Computed values

r2SCAN+rVV10 predicts that CaGeTe2 in No. 123 has a unit-cell volume of 117.5 Å³ and a number of formula units Z of 1.
DFT-PBE predicts that Si2CSn in No. 25 has a unit-cell volume (Z = 1) of 70.87 Å³.
DFT (r2SCAN) predicts that InSbH6 in No. 225 has a unit-cell volume (Z = 4) of 482.6 Å³.
DFT (r2SCAN) gives Sr2NiRh2 in P-3m1 a unit-cell volume (Z = 1) of 141.8 Å³.
r2SCAN+rVV10 predicts that LiSbO2 in No. 15 has a unit-cell volume (Z = 4) of 240.8 Å³ and a volume per atom of 15.05 Å³.
DFT (LDA) predicts that YGe2 in No. 191 has a unit-cell volume of 62.00 Å³ and a number of atoms in the cell of 3.
hybrid DFT (HSE06) predicts that CuAgIn2S3Te in No. 8 has a unit-cell volume of 400.2 Å³ and a number of atoms in the cell of 16.
PET-OMat-S (machine-learned potential) gives rock-salt YBi a unit-cell volume (Z = 4) of 254.9 Å³.
r2SCAN+U predicts that Lu7Cr5O18 in No. 14 has a unit-cell volume of 661.8 Å³, a number of atoms in the cell of 60 and a volume per atom of 11.03 Å³.
r2SCAN+rVV10 predicts that KCrO3(IO3) in No. 14 has a unit-cell volume of 550.1 Å³ and a number of atoms in the cell of 36.
DFT-PBEsol predicts that TcO2 in Fm-3m has a unit-cell volume (Z = 4) of 110.7 Å³ and a volume per atom of 9.225 Å³.
MACE-MPA-0 (machine-learned potential) predicts that InAlW2O8 in No. 164 has a unit-cell volume (12 atoms) of 209.6 Å³.
r2SCAN+U predicts that MnGe(BO3)2 in R-3 has a unit-cell volume (hexagonal axes, Z = 3) of 276.0 Å³.
DFT (r2SCAN) predicts that TbHoAl4 in No. 216 has a unit-cell volume (Z = 4) of 480.0 Å³.
BEEF-vdW predicts that Nb3Mo3CuAl in No. 146 has a unit-cell volume (hexagonal axes) of 388.4 Å³ and a number of atoms in the cell of 24.
MACE-MPA-0 (machine-learned potential) predicts that AlGaB4 in No. 71 has a unit-cell volume of 108.5 Å³, a number of formula units Z of 2 and a volume per atom of 9.040 Å³.